Calculated properties

PET-MAD-S 1.6 (machine-learned potential) run on SnGe9Si6 in P3m1 finished: volume of the conventional unit cell = 359.1 Å³, number of atoms in the cell = 16
r2SCAN+D4 run on La3Hg3Sb4 in I-43d finished: unit cell volume (40 atoms) = 1145 Å³, volume per atom = 28.62 Å³
MACE-MPA-0 (machine-learned potential) run on SC16 GaAs in Pa-3 finished: unit cell volume = 353.7 Å³, number of formula units Z = 8
GGA-PBE run on Ca2ZrTiO6 in Pmm2 finished: unit-cell volume (10 atoms) = 137.6 Å³
r²SCAN run on ThCoSn in P-62m finished: conventional cell volume (9 atoms) = 189.0 Å³
r²SCAN run on Sc3Ga5BAl3N12 in P31m finished: unit-cell volume = 271.9 Å³, number of atoms in the cell = 24
GGA-PBE run on La3ScO6 in P3m1 finished: unit cell volume (Z = 1) = 153.4 Å³
PET-OMat-S (machine-learned potential) run on ZrVC2 in P4/mmm finished: volume of the conventional unit cell = 44.47 Å³, number of atoms in the cell = 4
r²SCAN run on Fe2Ga3 in P-3m1 finished: unit-cell volume = 73.88 Å³, number of atoms in the cell = 5
PET-MAD-S 1.6 (machine-learned potential) run on FrKF2 in R-3m finished: unit-cell volume (hexagonal axes) = 294.1 Å³, number of atoms in the cell = 12
HSE run on BaInSnH in P3m1 finished: conventional cell volume = 106.9 Å³, number of formula units Z = 1
LDA run on GaBiSe4 in Cmmm finished: cell volume = 317.0 Å³, number of atoms in the cell = 12